Simulation summary

Q: What does DFT-r2SCAN give for As$_{2}$Au in Pa$\bar{3}$?
A: The electron-phonon-coupling-weighted log-average phonon energy is 12.0 meV, the intrinsic London penetration depth calculated with r²SCAN is 46 nm, the ξ$_{clean}$ (r²SCAN) is 3999 nm and the r2SCAN product λ⟨ω²⟩ of EPC constant and mean square phonon frequency is 104 meV².

Task: estimate the DFT-PBEsol result for Ti2V3C5 in R-3m.
Answer: electron-phonon-coupling-weighted log-average phonon energy 32.5 meV, intrinsic London penetration depth 65 nm, ξ$_{clean}$ 24 nm, relative spread of the superconducting gap Δ$_{k}$ across the Fermi surface 71 % and product λ⟨ω²⟩ of EPC constant and mean square phonon frequency 1408 meV²